Task: estimate the r²SCAN result for Cu2RuGa in P4/mmm (remark: metallic, and in good metals electrons carry most of the heat).
Answer: K/G 2.69, vl 5.29 km s⁻¹, vt 2.63 km s⁻¹, mean acoustic wave velocity 2.96 km s⁻¹, T_Debye 377 K and minimum lattice thermal conductivity κ_min 1.1 W/(m·K)

Q: What does r2SCAN+rVV10 give for Ga3AsTe3 in Cm, no. 8?
A: The K/G is 1.59, the vl is 3.76 km s⁻¹, the vt is 2.20 km s⁻¹, the mean acoustic wave velocity is 2.44 km s⁻¹, the T_Debye is 238 K and the minimum lattice thermal conductivity κ_min is 0.49 W/(m·K).

Q: What does r2SCAN+U give for BaSr7Mn3Ti5O24 in Cm, no. 8?
A: The K/G is 1.51, the vl is 7.94 km s⁻¹, the vt is 4.70 km s⁻¹, the mean acoustic wave velocity is 5.21 km s⁻¹, the T_Debye is 683 K and the minimum lattice thermal conductivity κ_min is 1.9 W/(m·K).

Q: What does r²SCAN give for VRhPd in I4mm, no. 107 (remark: metallic, and in good metals electrons carry most of the heat)?
A: The K/G is 2.41, the vl is 5.50 km s⁻¹, the vt is 2.85 km s⁻¹, the mean acoustic wave velocity is 3.19 km s⁻¹, the T_Debye is 393 K and the minimum lattice thermal conductivity κ_min is 1.1 W/(m·K).

Q: What does r²SCAN give for Ba2OsH6 in Fm-3m, no. 225?
A: The K/G is 2.13, the vl is 3.54 km s⁻¹, the vt is 1.90 km s⁻¹, the mean acoustic wave velocity is 2.12 km s⁻¹, the T_Debye is 259 K and the minimum lattice thermal conductivity κ_min is 0.69 W/(m·K).

Q: What does r²SCAN give for CaCoNiSi2 in I-4m2, no. 119 (remark: metallic, and in good metals electrons carry most of the heat)?
A: The K/G is 1.46, the vl is 6.67 km s⁻¹, the vt is 3.99 km s⁻¹, the mean acoustic wave velocity is 4.42 km s⁻¹, the T_Debye is 533 K and the minimum lattice thermal conductivity κ_min is 1.3 W/(m·K).

Task: estimate the r²SCAN result for NH4Ge3O4(BO4) in P-1, no. 2.
Answer: K/G 2.25, vl 4.95 km s⁻¹, vt 2.61 km s⁻¹, mean acoustic wave velocity 2.92 km s⁻¹, T_Debye 396 K and minimum lattice thermal conductivity κ_min 1.2 W/(m·K)

Q: What does r2SCAN+rVV10 give for Ga2Te3 in P21/c, no. 14?
A: The K/G is 1.92, the vl is 2.47 km s⁻¹, the vt is 1.37 km s⁻¹, the mean acoustic wave velocity is 1.52 km s⁻¹, the T_Debye is 142 K and the minimum lattice thermal conductivity κ_min is 0.28 W/(m·K).
In the lab, Ga2Te3 (zinc-blende, F-43m) shows a Debye temperature of 245 K (polycrystal, from elastic constants, sound velocities).

Task: estimate the r2SCAN+rVV10 result for CaLa2YSb4 in P2/m, no. 10 (remark: metallic, and in good metals electrons carry most of the heat).
Answer: K/G 2.33, vl 3.86 km s⁻¹, vt 2.02 km s⁻¹, mean acoustic wave velocity 2.26 km s⁻¹, T_Debye 210 K and minimum lattice thermal conductivity κ_min 0.43 W/(m·K)

Q: What does r²SCAN give for YScNi2Ga2 in P-3m1 (remark: metallic, and in good metals electrons carry most of the heat)?
A: The K/G is 2.39, the vl is 5.06 km s⁻¹, the vt is 2.62 km s⁻¹, the mean acoustic wave velocity is 2.93 km s⁻¹, the T_Debye is 339 K and the minimum lattice thermal conductivity κ_min is 0.87 W/(m·K).

Task: estimate the r2SCAN+U result for V4O5(PO4)2 in P1, no. 1.
Answer: K/G 1.57, vl 7.40 km s⁻¹, vt 4.34 km s⁻¹, mean acoustic wave velocity 4.81 km s⁻¹, T_Debye 652 K and minimum lattice thermal conductivity κ_min 1.9 W/(m·K)

Q: What does r²SCAN give for Ag8In3 in C2/m (remark: metallic, and in good metals electrons carry most of the heat)?
A: The K/G is 4.24, the vl is 3.47 km s⁻¹, the vt is 1.47 km s⁻¹, the mean acoustic wave velocity is 1.66 km s⁻¹, the T_Debye is 187 K and the minimum lattice thermal conductivity κ_min is 0.51 W/(m·K).